* RbCu3O2 in P-3m1, temperature: 300: Boltzmann equation in PET-MAD, on a structure that the potential relaxed and DFT didn't wave-like tunneling fraction of κL at 300 K from the Boltzmann transport equation with a machine learning potential 14.82 %, four-phonon scattering fraction for heat-carrying phonons at 300 K (BTE, MLIP) 19.2 %, cutoff MFP giving half of the total lattice thermal conductivity at 300 K by the BTE with a machine-learned force field 2.4 nm, κ_lat (a axis, 300 K, MLIP-BTE) 1.46 W m-1 K-1, BTE-calculated LTC along the b axis at 300 K using a machine-learning force field (MLFF) 1.46 W m-1 K-1, c-axis lattice thermal conductivity at 300 K from the Boltzmann transport equation with a machine-learned potential 0.54 W m-1 K-1
* CuPd3O4 in Pnnm, temperature: 300: Boltzmann equation in PET-MAD, on a structure that the potential relaxed and DFT didn't wave-like tunneling fraction of κL at 300 K from the Boltzmann transport equation with a machine learning potential 0.86 %, four-phonon scattering fraction for heat-carrying phonons at 300 K (BTE, MLIP) 7.7 %, cutoff MFP giving half of the total lattice thermal conductivity at 300 K by the BTE with a machine-learned force field 106.1 nm, κ_lat (a axis, 300 K, MLIP-BTE) 32.52 W m-1 K-1, BTE-calculated LTC along the b axis at 300 K using a machine-learning force field (MLFF) 34.39 W m-1 K-1, c-axis lattice thermal conductivity at 300 K from the Boltzmann transport equation with a machine-learned potential 38.34 W m-1 K-1